Calculated properties

Formula	Space group	Functional	Result
orthorhombic La2NiBi	Pnma	r2SCAN+rVV10	Bi 6s electron count per atom (filled states) 1.6; normalized first moment of the occupied Bi 6s projected density of states about EF -10.91 eV; Bi 6p electron count per atom (filled states) 3.7; normalized first moment of the occupied Bi 6p projected density of states about EF -2.49 eV
CsOs(PO4)2	P-3	r2SCAN	Cs 5p electron count per atom (filled states) 6.0; occupied Cs 5p band centre relative to the VBM -6.20 eV; Os 5d electron count per atom (filled states) 5.3; occupied Os 5d band centre relative to the VBM -4.61 eV; P 3p electron count per atom (filled states) 1.1; occupied P 3p band centre relative to the VBM -6.03 eV